When double perovskite Ba2LuSbO6 is calculated with DFT-r2SCAN, the CV at 50 K is 48 J/(mol K), the CV at 100 K is 108 J/(mol K), the CV at 200 K is 173 J/(mol K), the CV at 298 K is 205 J/(mol K), the CV at 600 K is 236 J/(mol K) and the CV at 1000 K is 244 J/(mol K).
We ran r2SCAN+U+rVV10 on CdI2-type vanadium diiodide (VI2) [P-3m1, #164] and found that its CV at 50 K is 34.5 J/(mol K), its CV at 100 K is 57.3 J/(mol K), its CV at 200 K is 69.3 J/(mol K), its CV at 298 K is 72.3 J/(mol K), its CV at 600 K is 74.1 J/(mol K) and its CV at 1000 K is 74.7 J/(mol K). Measurements on it find a heat capacity of 74.8 J/(mol K) (298.15 K).
We ran DFT-r2SCAN on maleevite (BaSi2B2O8) and found that its CV at 50 K is 26 J/(mol K), its CV at 100 K is 66 J/(mol K), its CV at 200 K is 135 J/(mol K), its CV at 298 K is 187 J/(mol K), its CV at 600 K is 269 J/(mol K) and its CV at 1000 K is 302 J/(mol K).
When urusovite (CuAlO(AsO4)) is calculated with DFT-r2SCAN, the CV at 50 K is 20.8 J/(mol K), the CV at 100 K is 56.8 J/(mol K), the CV at 200 K is 107.2 J/(mol K), the CV at 298 K is 138.4 J/(mol K), the CV at 600 K is 178.4 J/(mol K) and the CV at 1000 K is 191.2 J/(mol K).
When CdAlCl4 [P-1, #2] is calculated with r2SCAN+rVV10, the CV at 50 K is 58.2 J/(mol K), the CV at 100 K is 93.6 J/(mol K), the CV at 200 K is 123.6 J/(mol K), the CV at 298 K is 135.6 J/(mol K), the CV at 600 K is 145.8 J/(mol K) and the CV at 1000 K is 148.2 J/(mol K).
When Y4N2Te2S [C2/m, #12] is calculated with DFT-r2SCAN, the CV at 50 K is 60.3 J/(mol K), the CV at 100 K is 124.2 J/(mol K), the CV at 200 K is 178.2 J/(mol K), the CV at 298 K is 198.9 J/(mol K), the CV at 600 K is 216.9 J/(mol K) and the CV at 1000 K is 221.4 J/(mol K).
When TlAgS [Pnma, #62] is calculated with DFT-r2SCAN, the CV at 50 K is 45.9 J/(mol K), the CV at 100 K is 60.6 J/(mol K), the CV at 200 K is 69.9 J/(mol K), the CV at 298 K is 72.6 J/(mol K), the CV at 600 K is 74.1 J/(mol K) and the CV at 1000 K is 74.7 J/(mol K).
We ran DFT-r2SCAN on CoV2S4 [C2/m] and found that its CV at 50 K is 23.8 J/(mol K), its CV at 100 K is 76.3 J/(mol K), its CV at 200 K is 135.1 J/(mol K), its CV at 298 K is 154.7 J/(mol K), its CV at 600 K is 169.4 J/(mol K) and its CV at 1000 K is 172.9 J/(mol K).
We ran DFT-r2SCAN on Li2Sr6Cr2ON8 [P-1, #2] and found that its CV at 50 K is 72 J/(mol K), its CV at 100 K is 173 J/(mol K), its CV at 200 K is 300 J/(mol K), its CV at 298 K is 367 J/(mol K), its CV at 600 K is 439 J/(mol K) and its CV at 1000 K is 460 J/(mol K).
We ran r2SCAN+rVV10 on ordered Cd0.5Zn0.5Te [P-4m2, #115] and found that its CV at 50 K is 23.8 J/(mol K), its CV at 100 K is 39.0 J/(mol K), its CV at 200 K is 46.6 J/(mol K), its CV at 298 K is 48.4 J/(mol K), its CV at 600 K is 49.6 J/(mol K) and its CV at 1000 K is 49.8 J/(mol K).
We ran DFT-r2SCAN on GeAs2O7 [P-1, #2] and found that its CV at 50 K is 22 J/(mol K), its CV at 100 K is 65 J/(mol K), its CV at 200 K is 132 J/(mol K), its CV at 298 K is 172 J/(mol K), its CV at 600 K is 222 J/(mol K) and its CV at 1000 K is 238 J/(mol K).
When CuCoF7 [Imma] is calculated with r2SCAN+U, the CV at 50 K is 32.4 J/(mol K), the CV at 100 K is 83.7 J/(mol K), the CV at 200 K is 150.3 J/(mol K), the CV at 298 K is 181.8 J/(mol K), the CV at 600 K is 211.5 J/(mol K) and the CV at 1000 K is 219.6 J/(mol K).
When BaAsF5 [P-1, #2] is calculated with DFT-r2SCAN, the CV at 50 K is 45.5 J/(mol K), the CV at 100 K is 91.0 J/(mol K), the CV at 200 K is 135.1 J/(mol K), the CV at 298 K is 153.3 J/(mol K), the CV at 600 K is 168.7 J/(mol K) and the CV at 1000 K is 172.2 J/(mol K).
We ran r2SCAN+U on NiCo2F6 [P42/mnm, #136] and found that its CV at 50 K is 28.8 J/(mol K), its CV at 100 K is 86.4 J/(mol K), its CV at 200 K is 160.2 J/(mol K), its CV at 298 K is 189.9 J/(mol K), its CV at 600 K is 215.1 J/(mol K) and its CV at 1000 K is 220.5 J/(mol K).
We ran DFT-r2SCAN on V4Al23 [P63/mmc, #194] and found that its CV at 50 K is 65 J/(mol K), its CV at 100 K is 273 J/(mol K), its CV at 200 K is 513 J/(mol K), its CV at 298 K is 591 J/(mol K), its CV at 600 K is 651 J/(mol K) and its CV at 1000 K is 664 J/(mol K).
When dirhodium phosphide (Rh2P) [Fm-3m, #225] is calculated with DFT-r2SCAN, the CV at 50 K is 11.7 J/(mol K), the CV at 100 K is 35.1 J/(mol K), the CV at 200 K is 58.8 J/(mol K), the CV at 298 K is 66.9 J/(mol K), the CV at 600 K is 72.6 J/(mol K) and the CV at 1000 K is 74.1 J/(mol K).
We ran r2SCAN+rVV10 on CsTl2CdCl5 [I4/mcm, #140] and found that its CV at 50 K is 133.2 J/(mol K), its CV at 100 K is 183.6 J/(mol K), its CV at 200 K is 211.5 J/(mol K), its CV at 298 K is 217.8 J/(mol K), its CV at 600 K is 223.2 J/(mol K) and its CV at 1000 K is 224.1 J/(mol K).
When Sr4AlTaO8 [Cmmm, #65] is calculated with DFT-r2SCAN, the CV at 50 K is 49 J/(mol K), the CV at 100 K is 132 J/(mol K), the CV at 200 K is 232 J/(mol K), the CV at 298 K is 281 J/(mol K), the CV at 600 K is 328 J/(mol K) and the CV at 1000 K is 342 J/(mol K).
We ran r2SCAN+U+rVV10 on rubidium manganese bromide (RbMnBr3) [P63cm, #185] and found that its CV at 50 K is 71.5 J/(mol K), its CV at 100 K is 104.0 J/(mol K), its CV at 200 K is 118.5 J/(mol K), its CV at 298 K is 122.0 J/(mol K), its CV at 600 K is 124.0 J/(mol K) and its CV at 1000 K is 124.5 J/(mol K).
When KNdS2 [R-3m, #166] is calculated with r2SCAN+rVV10, the CV at 50 K is 28.4 J/(mol K), the CV at 100 K is 63.2 J/(mol K), the CV at 200 K is 87.6 J/(mol K), the CV at 298 K is 94.0 J/(mol K), the CV at 600 K is 98.4 J/(mol K) and the CV at 1000 K is 99.2 J/(mol K).
When CoCrS3 [P21/m, #11] is calculated with DFT-r2SCAN, the CV at 50 K is 13.0 J/(mol K), the CV at 100 K is 47.5 J/(mol K), the CV at 200 K is 92.5 J/(mol K), the CV at 298 K is 108.5 J/(mol K), the CV at 600 K is 120.5 J/(mol K) and the CV at 1000 K is 123.0 J/(mol K).
We ran r2SCAN+rVV10 on BaFe2Se3 [Pm, #6] and found that its CV at 50 K is 60.6 J/(mol K), its CV at 100 K is 103.8 J/(mol K), its CV at 200 K is 133.8 J/(mol K), its CV at 298 K is 142.2 J/(mol K), its CV at 600 K is 147.6 J/(mol K) and its CV at 1000 K is 148.8 J/(mol K).
When Cr4GeS8 [F-43m, #216] is calculated with DFT-r2SCAN, the CV at 50 K is 42 J/(mol K), the CV at 100 K is 134 J/(mol K), the CV at 200 K is 244 J/(mol K), the CV at 298 K is 283 J/(mol K), the CV at 600 K is 313 J/(mol K) and the CV at 1000 K is 320 J/(mol K).
We ran r2SCAN+rVV10 on Ag2CdGeTeSe3 [Cm, #8] and found that its CV at 50 K is 93.6 J/(mol K), its CV at 100 K is 149.6 J/(mol K), its CV at 200 K is 184.0 J/(mol K), its CV at 298 K is 192.0 J/(mol K), its CV at 600 K is 197.6 J/(mol K) and its CV at 1000 K is 199.2 J/(mol K).